Calculated properties

crystal, symmetry, method, result
SrMnHfN3, #11, r2SCAN, electron effective mass at 10° from [101] 0.72 m_e; electron effective mass at 16° from [10−1] 2.0 m_e; effective mass of electrons along the crystallographic b axis 3.1 m_e
C10H8AgClN2, C2/c, r²SCAN+rVV10 shifted to the HSE06 gap, calculated optical absorption onset relative to E_g 0.02 eV; direct absorption onset at α = 10 μm⁻¹ 4.02 eV; direct absorption coefficient at 589 nm 0.00 per μm; ideal PCE at 0.5 μm absorber thickness (direct transitions only) 8.4 %